Formula, Space group, System, Functional, Remark, Result
dysprosia (Dy2O3), Ia-3, chromium interstitial, DD-RSH-CAM, further charges may be stable; 4f levels left out, charge-state transition level (+4/+3) referenced to the VBM 0.76 eV; charge-state transition level (+4/+3) under the CBM 6.15 eV; charge-state transition level (+3/+2) referenced to the VBM 3.99 eV; charge-state transition level (+3/+2) under the CBM 2.92 eV
B2 O6 Ti1 Zn1, P21/c, boron vacancy, r²SCAN with HSE06 band edges, -, charge-state transition level (0/−1) referenced to the VBM 1.98 eV; charge-state transition level (0/−1) under the CBM 2.40 eV; charge-state transition level (−1/−3) referenced to the VBM 2.09 eV; charge-state transition level (−1/−3) under the CBM 2.29 eV
SrV2O6, C2/m, La on Sr's site, HSE, "The perfect crystal gains by a distortion that a defect or a carrier set off in another calculation, so it is probably unstable at 0 K, and these numbers are for the undistorted form", charge-state transition level (+1/0) referenced to the VBM 2.83 eV; charge-state transition level (+1/0) under the CBM 1.16 eV
zinc silicate-II, -, oxygen vacancy, r²SCAN with HSE06 band edges, further charges may be stable, charge-state transition level (+2/0) referenced to the VBM 2.81 eV; charge-state transition level (+2/0) under the CBM 1.93 eV
Ba1 Bi2 O4, C2/m, hydrogen interstitial, r²SCAN+rVV10 with HSE06 band edges, -, charge-state transition level (+1/−1) referenced to the VBM 3.16 eV; charge-state transition level (+1/−1) under the CBM 0.56 eV
hexagonal lanthana, P-3m1, hydrogen interstitial complexed with a native oxygen interstitial, PBE0, -, charge-state transition level (+1/−1) referenced to the VBM 2.23 eV
ordered MgGe0.5Si0.5N2, Pmn21, silicon vacancy, HSE, further charges may be stable, charge-state transition level (+4/+3) referenced to the VBM 0.11 eV; charge-state transition level (+4/+3) under the CBM 3.86 eV; charge-state transition level (+3/+2) referenced to the VBM 0.30 eV; charge-state transition level (+3/+2) under the CBM 3.67 eV; charge-state transition level (+2/+1) referenced to the VBM 1.06 eV; charge-state transition level (+2/+1) under the CBM 2.91 eV
Zn2GaO2N, Cmc21, Zn vacancy, r²SCAN with HSE06 band edges, -, charge-state transition level (−1/−2) referenced to the VBM 2.37 eV; charge-state transition level (−1/−2) under the CBM 0.27 eV
monoclinic perovskite bismuth scandate, -, "nitrogen at the oxygen position, site (0.16, 0.46, 0.37), multiplicity 8, Wyckoff letter f", r²SCAN with HSE06 band edges, -, charge-state transition level (0/−1) referenced to the VBM 1.39 eV; charge-state transition level (0/−1) under the CBM 2.50 eV
Cu1 Ga1 Se3 Zn1, Cm, zinc vacancy, r²SCAN with HSE06 band edges, further charges may be stable, charge-state transition level (−1/−2) referenced to the VBM 0.62 eV; charge-state transition level (−1/−2) under the CBM 0.57 eV
ZnSc2S4 thiospinel, -, zirconium at the scandium position, DD-RSH-CAM, -, charge-state transition level (+1/0) referenced to the VBM 2.01 eV; charge-state transition level (+1/0) under the CBM 0.02 eV
gallium monoxide (GaO), P41212, fluorine at the oxygen position, r²SCAN with HSE06 band edges, further charges may be stable, charge-state transition level (+1/−1) referenced to the VBM 3.00 eV; charge-state transition level (+1/−1) under the CBM 1.86 eV
Cd1 Cu2 S2 Se2 Sn1, Fmm2, aluminum at the tin position, r²SCAN with HSE06 band edges, -, charge-state transition level (0/−1) referenced to the VBM 0.05 eV; charge-state transition level (0/−1) under the CBM 0.81 eV
IGZO (InGaZnO4), P2/m, "aluminum at the zinc position complexed with a hydrogen interstitial, ordered alloy phase", HSE, at or just beyond a band edge in HSE06, charge-state transition level (+2/0) referenced to the VBM 3.14 eV; charge-state transition level (+2/0) under the CBM -0.15 eV
a-N57.14Si42.86, -, "barium at the silicon position, site-averaged", r²SCAN, the same calculation in HSE06 failed its lab check in oxides; a learned potential made the glass, charge-state transition level (0/−1) referenced to the VBM 0.85 eV; charge-state transition level (−1/−2) referenced to the VBM 0.83 eV; charge-state transition level (0/−2) referenced to the VBM 0.84 eV
C16H12N2O8, P-1, "nitrogen vacancy, crystallographic site 2i, (x, y, z) = (0.23, 0.19, 0.63)", HSE, -, charge-state transition level (0/−1) referenced to the VBM 3.16 eV; charge-state transition level (0/−1) under the CBM 0.08 eV
KAuSe, Cmcm, interstitial H, HSE, further charges may be stable, charge-state transition level (+1/−1) referenced to the VBM 1.33 eV; charge-state transition level (+1/−1) under the CBM 1.41 eV
boron nitride (BN), F-43m, boron-on-nitrogen antisite defect, HSE, -, charge-state transition level (−1/−2) referenced to the VBM 3.81 eV; charge-state transition level (−1/−2) under the CBM 1.98 eV
Ag2 Mg1 S4 Sn1, P-42m, tin-on-magnesium antisite defect, DD-RSH-CAM, further charges may be stable, charge-state transition level (+2/+1) referenced to the VBM 1.22 eV; charge-state transition level (+2/+1) under the CBM 0.93 eV; charge-state transition level (+1/0) referenced to the VBM 1.27 eV; charge-state transition level (+1/0) under the CBM 0.89 eV
Bi1 Cu2 La1 O2 Se2, P4mm, copper vacancy, r²SCAN with HSE06 band edges, -, charge-state transition level (0/−1) referenced to the VBM 0.01 eV; charge-state transition level (0/−1) under the CBM 1.00 eV
ilmenite-type TiSnO3, -, titanium-on-tin antisite defect, HSE, further charges may be stable, charge-state transition level (+2/+1) referenced to the VBM 1.25 eV; charge-state transition level (+2/+1) under the CBM 0.64 eV
Ag3 Ge3 P6 Sn2, I-43m, tin vacancy, r²SCAN with HSE06 band edges, further charges may be stable, charge-state transition level (0/−1) referenced to the VBM 0.02 eV; charge-state transition level (0/−1) under the CBM 0.48 eV; charge-state transition level (−1/−2) referenced to the VBM 0.09 eV; charge-state transition level (−1/−2) under the CBM 0.41 eV
ordered ZnGe0.5Si0.5N2, I-4, carbon at the nitrogen position, DD-RSH-CAM, -, charge-state transition level (+3/+2) referenced to the VBM 0.31 eV; charge-state transition level (+3/+2) under the CBM 4.27 eV; charge-state transition level (0/−1) referenced to the VBM 2.20 eV; charge-state transition level (0/−1) under the CBM 2.38 eV
molybdenite (molybdenum disulphide), P63/mmc, nitrogen at the sulfur position complexed with a sulfur vacancy, HSE, N_S–v_S(-2) has its parts in two layers; at or just beyond a band edge in HSE06, charge-state transition level (−1/−2) referenced to the VBM 1.44 eV; charge-state transition level (−1/−2) under the CBM 0.00 eV